Calculated properties

We ran r²SCAN shifted to the HSE06 gap on Na4MgGe2Se6 (C2, #5) and found that its refractive index at 589 nm in a direction 31° from the a axis is 2.40, its n at 589 nm along the indicatrix axis 14° from the crystallographic c axis is 2.46 and its RI at 589 nm (along b) is 2.53.
When Ba2TeBr2 (P-3m1, #164) is calculated with r²SCAN+rVV10 shifted to the HSE06 gap, the refractive index perpendicular to the c axis at 589 nm is 2.12 and the c-axis refractive index at 589 nm is 2.08.